First-principles data

Calculations on lanthanum aluminum telluride (La2AlTe) (P4/mmm) with PET-OMat-S (machine-learned potential) yield a volume of 33.5 Å³ per atom.